Simulation summary

formula  symmetry  theory  remark  bulk-to-shear modulus ratio  longitudinal elastic wave velocity (v_l) [km/s]  shear wave velocity [km/s]  mean acoustic wave velocity [km/s]  Debye temperature θ_D [K]  κ_ph,min [W/m-K]
Y₄GeSbSe₂  #10  r²SCAN+rVV10  metallic, and in good metals electrons carry most of the heat  1.54  4.90  2.89  3.21  323  0.68
NiFeB  #46  r2SCAN  metallic, and in good metals electrons carry most of the heat  2.35  7.11  3.70  4.14  595  1.9
In₂Ag₂TeS₃  #5  r²SCAN+rVV10  -  4.13  3.71  1.59  1.79  180  0.43
MnRb₂Se₂  #72  r²SCAN+rVV10  -  2.82  3.01  1.47  1.66  155  0.33
Pd₃SrAs  #129  r2SCAN  metallic, and in good metals electrons carry most of the heat  2.74  4.25  2.11  2.36  261  0.65
β-ThNa₂F₆  -  r2SCAN  -  1.98  4.17  2.29  2.56  323  0.88
Al₃PdCa₂  #194  r2SCAN  metallic, and in good metals electrons carry most of the heat  1.41  6.22  3.76  4.15  455  1.0
Ta2CoAl3  P63/mmc  r2SCAN  metallic, and in good metals electrons carry most of the heat  1.40  6.06  3.66  4.05  493  1.2
Sc7SiS5  Cmcm  r2SCAN  metallic, and in good metals electrons carry most of the heat  1.80  7.09  4.01  4.46  502  1.2
SrLa4Ag5  P4/mmm  r2SCAN  metallic, and in good metals electrons carry most of the heat  2.64  3.24  1.63  1.83  179  0.39
RhMnCaP₂  #119  r2SCAN  metallic, and in good metals electrons carry most of the heat  1.62  5.99  3.49  3.87  458  1.1
TaRuRhO₆  #102  r2SCAN  -  2.62  6.95  3.50  3.92  525  1.6